Q: What does GW (G0W0@HSE06) give for Cu2CdSnTeSe3 (space group Cm)?
A: The quasi-particle pole strength at the valence band top is 0.73 and the Z_CBM is 0.77.